According to r2SCAN+rVV10, NiCoCr6Nb2Ti2 (P2/m) has a volume of 13.1 Å³ per atom.
According to r2SCAN meta-GGA, AlPt2GdSi (P4/nmm) has a formation energy of -1.20 eV per atom.
According to r2SCAN meta-GGA, Re3Bi2O12 (P4/mmm) has a density of 8.73 g/cm³, an energy above competing phases of 5 meV/atom, a cohesive energy of 5.25 eV/atom and a states at Fermi level of 0.21 per eV per atom.
According to r2SCAN+rVV10, the cubic CaSe(100)/cuprite Cu2O(110) interface has a shortest distance across of 2.26 Å and an interface dipole of -0.47 eV.
According to r2SCAN with spin–orbit coupling, CsCdScSe3 (P21/m) has a valence split off energy of 0.33 eV, a valence spin splitting of 0.00 meV, a valence spin splitting coefficient α of 0.00 eV Å, a conduction spin splitting of 0.00 meV and a conduction spin splitting coefficient α of 0.00 eV Å.
According to DFT (PBEsol), Zn3Au2Ni (P4/mmm) has a bulk modulus of 151 GPa.
At the r2SCAN meta-GGA level, La5MgAl4 (P4/mmm) shows an interband ε2 (3 eV) of 9.9 and an interband ε2 (5 eV) of 3.6.
According to r2SCAN meta-GGA, Ir5MgSc6 (Immm) has a formation energy of -0.97 eV per atom.
According to r2SCAN+U, MnGaO5B (P21/c) has a largest atomic moment of 2.52 μB, a magnetisation of 0.00 T and a lead of parallel spins over the best other order of -2.5 meV per magnetic atom.
According to r2SCAN meta-GGA, TaWMo2S8 (P3m1) has a density of states within about 0.4 eV of the Fermi level of 0.177 states/eV per atom.
According to r2SCAN+rVV10, NiCuS4 (C2/c) has a magnetisation of 0.095 T and a spin polarisation at Fermi level of 17 %.
At the r2SCAN meta-GGA level, InTiSrSi2 (P-1) shows a density of 4.63 g/cm³, an energy above competing phases of 87 meV/atom, a cohesive energy of 4.19 eV/atom and a states at Fermi level of 0.30 per eV per atom.
At the r2SCAN meta-GGA level, Fe6MnGe6 (P6/mmm) shows a nearest neighbours (Fe–Ge) of 2.48 Å and a nearest neighbours (Mn–Ge) of 2.75 Å.
According to optPBE-vdW, Mg2BeHgZn2Te6 (C2) has a formation energy of -0.53 eV per atom.
When K3Fe(CN)6 (P21/c) is measured, the density is 1.89 g/cm³ (monoclinic). At the r2SCAN meta-GGA level, potassium ferricyanide (K3Fe(CN)6), 1M polytype shows an energy above hull of 118 meV/atom, a cohesive energy of 5.29 eV/atom and a density of 1.88 g/cm³.
At the r2SCAN+U level, Na2Cr(CO3)(SO4) (P21/m) shows a field gradient Vzz (Na) of 1.12 ×10²¹ V/m², a field gradient's asymmetry (Na) of 0.94, a quadrupole coupling size (Na) of 2.81 MHz, a highest NQR line (Na) of 1.60 MHz, a field gradient Vzz (Cr) of -4.53 ×10²¹ V/m² and a field gradient's asymmetry (Cr) of 0.69.